First-principles data

With r2SCAN+D3(BJ), we obtain for Hg5CdS6 [P1] an a-axis lattice constant of 4.216 Å, a unit cell dimension b of 6.985 Å and a c-axis length of 10.20 Å.